First-principles data

When ordered Sr₀.₅Ca₀.₅CuGa in #164 is calculated with r2SCAN, the elastic constant (C11) is 90.2 GPa, the elastic constant (C12) is 54.6 GPa, the elastic constant (C13) is 42.0 GPa, the elastic constant (C33) is 45.2 GPa, the elastic constant (C44) is 27.6 GPa and the elastic constant (C14) is 1.2 GPa.